DFT results

According to MS-B86bl, WVTiN<sub>3</sub> (P-6) has a cell volume of 56.86 Å³ and a number of formula units Z of 1.
According to EAM (force field), CuNi<sub>7</sub> (Fm-3m) has a unit cell volume (Z = 4) of 352.3 Å³.
According to SevenNet-0 (machine-learned potential), Zn3S2Se (P31m) has a unit cell volume of 256.1 Å³, a number of atoms in the cell of 12 and a volume per atom of 21.34 Å³.
According to SOGGA, NbNa<sub>2</sub>Br<sub>4</sub>I<sub>2</sub> (I4/mmm) has a unit cell volume (Z = 2) of 562.6 Å³.
At the r2SCAN meta-GGA level, Nb<sub>2</sub>SrO<sub>4</sub> (Pbcm) shows a cell volume of 376.6 Å³, a number of atoms in the cell of 28 and a volume per atom of 13.45 Å³.
According to r2SCAN meta-GGA, Sc3TaN4 (Pm-3m) has a unit-cell volume (Z = 1) of 87.68 Å³.
At the rev-vdW-DF2 level, ordered LaAl<sub>0.75</sub>In<sub>0.25</sub> (C2/m) shows a unit cell volume of 441.4 Å³ and a number of atoms in the cell of 16.
At the MEAM (force field) level, dhcp Co (P6<sub>3</sub>/mmc) shows a volume of the conventional unit cell (4 atoms) of 44.22 Å³ and a volume per atom of 11.05 Å³.
According to r2SCAN meta-GGA, NiMnF<sub>6</sub> (R-3) has a unit-cell volume (hexagonal axes, 24 atoms) of 273.9 Å³ and a volume per atom of 11.41 Å³.
At the GGA-PBEsol level, Zn5S3SeTe (R3m) shows a volume of the conventional unit cell (hexagonal axes, 30 atoms) of 643.7 Å³ and a volume per atom of 21.46 Å³.
At the PET-OMat-S+D3(BJ) (machine-learned potential) level, Cd<sub>2</sub>SeS (P-4m2) shows a unit-cell volume of 107.6 Å³, a number of formula units Z of 1 and a volume per atom of 26.90 Å³.
According to rev-vdW-DF2, Se3S (P1) has a unit cell volume (4 atoms) of 109.5 Å³.